DFT results

AsInSe3 (space group R3m, #160) / r²SCAN+rVV10 / volume of the conventional unit cell (hexagonal axes, 15 atoms) 363.4 Å³
As2CsRh4Zn2 (space group P4/mmm, #123) / r²SCAN+rVV10 / volume of the unit cell 170.4 Å³ / number of atoms in the cell 9
CoMn3Ti4 (space group P4/mmm, #123) / r2SCAN / unit cell volume (8 atoms) 107.4 Å³
Nb2Si2Ti (space group P4/mbm, #127) / LDA / volume of the unit cell 150.4 Å³ / number of formula units Z 2
RuCu2Al3 (space group P-3m1) / SevenNet-l3i5 (machine-learned potential) / cell volume (6 atoms) 79.79 Å³
Lu4O5 (space group I212121) / r2SCAN / volume of the conventional unit cell 1111 Å³ / number of formula units Z 8
Cu2H2Ni6O9 (space group C2/m, #12) / r²SCAN+rVV10 / cell volume 332.9 Å³ / number of formula units Z 2
Hf3S8Zr (space group Pmm2, #25) / PBE / cell volume 246.5 Å³ / number of formula units Z 1
RbCuGaN2 (space group P-4m2) / PBE / unit cell volume 89.65 Å³ / number of atoms in the cell 5
CaIn2O4 (space group Pnma, #62) / HSE06 / cell volume (28 atoms) 351.4 Å³ / volume per atom 12.55 Å³
Fe9Mo3Nd (space group Imm2, #44) / PBE / unit-cell volume 357.2 Å³ / number of formula units Z 2
OsTe2 (space group Pnnm, #58) / N12 / cell volume V 134.3 Å³ / number of atoms in the cell 6 / volume per atom 22.38 Å³
O5Ta2 (space group Cmmm, #65) / r2SCAN / unit cell volume 193.0 Å³ / number of formula units Z 2
AlAsIn2Sb2 (space group I-4m2, #119) / PET-MAD-S 1.6 (machine-learned potential) / unit cell volume (Z = 2) 370.7 Å³ / volume per atom 30.89 Å³
AgInSn2 (space group P4/mmm) / AM05 / unit cell volume (Z = 1) 94.14 Å³
anhydrite (CaO4S) (space group Cmcm, #63) / r2SCAN / unit cell volume (Z = 4) 304.5 Å³ / volume per atom 12.69 Å³
wurtzite InSb / LDA / unit-cell volume 135.1 Å³ / number of formula units Z 2
AgCs6Sn8 (space group R-3, #148) / r²SCAN+rVV10 / unit cell volume (hexagonal axes) 2056 Å³ / number of formula units Z 3
C6H11NO5 (space group P1, #1) / SevenNet-l3i5+D3(BJ) (machine-learned potential) / unit cell volume 184.6 Å³ / number of atoms in the cell 23
Au2Ge9In22S44 (space group P-1, #2) / r²SCANh / volume of the unit cell (Z = 1) 1756 Å³ / volume per atom 22.81 Å³
PtSSe (space group P3m1) / rev-vdW-DF2 / conventional cell volume 231.9 Å³ / number of formula units Z 4
Na3Cd2PtO6 (space group C2/m) / r2SCAN / cell volume V (Z = 2) 295.4 Å³
Ce2CsCuS3Se (space group Cmcm, #63) / r²SCAN+rVV10 / conventional cell volume (32 atoms) 864.3 Å³
AgAlCu (space group Ama2, #40) / PBEsol / unit cell volume 170.0 Å³ / number of atoms in the cell 12